| Compound | Symmetry | Functional | Computed band gap [eV] |
|---|---|---|---|
| ordered Mo$_{0.25}$W$_{0.75}$S$_{1.75}$Te$_{0.25}$ | P3m1, #156 | PBEsol+SOC | 0.3 |